Computed values

1. orthorhombic lanthanum oxynitrate (LaO(NO3)) [Pcca, #54]: r²SCAN+rVV10 isochoric heat capacity (50 K) 24.0 J/(mol K), isochoric heat capacity (100 K) 54.6 J/(mol K), isochoric heat capacity (200 K) 84.6 J/(mol K), isochoric heat capacity (298 K) 102.0 J/(mol K), isochoric heat capacity (600 K) 128.4 J/(mol K), isochoric heat capacity (1000 K) 140.4 J/(mol K)